Computed values

formula	symmetry	theory	result
Al4PAs3	P-43m	r2SCAN meta-GGA	unit cell volume (8 atoms) 178.6 Å³; volume per atom 22.33 Å³
Cu1 Pd1 Rh1 Zr1	Pmmm	GGA-PBEsol	unit cell volume (4 atoms) 59.03 Å³
Ag4 Cs3 K1 O4	Imm2	DFT-LDA	unit cell volume 580.0 Å³; number of formula units Z 2
B2 Mg1 O6 Zr1	R3̄	MACE-MPA-0 (machine-learned potential)	unit cell volume (hexagonal axes) 309.1 Å³; number of formula units Z 3; volume per atom 10.30 Å³
ordered Ge₀.₂₅Si₀.₇₅O₂	P3	PET-OMAD-S (machine-learned potential)	unit cell volume 195.7 Å³; number of atoms in the cell 12
B3 Ga1 Mo2 W1	Cmcm	r2SCAN meta-GGA	unit cell volume 303.8 Å³; number of atoms in the cell 28; volume per atom 10.85 Å³
Al2 B1 Cu4 In1 S8	C2	r2SCAN meta-GGA	unit cell volume (Z = 2) 572.0 Å³
C2 Ta2 Ti1 W1	P3m1	r2SCAN meta-GGA	unit cell volume (Z = 1) 79.27 Å³